Calculated properties

Pd₂TiAl intermetallic [P6₃/mmc]
functional: r²SCAN
volume of the conventional unit cell (8 atoms): 126.2 Å³

ScHfGa₆ intermetallic [P4/mmm]
functional: MS2
volume of the conventional unit cell: 133.3 Å³
number of atoms in the cell: 8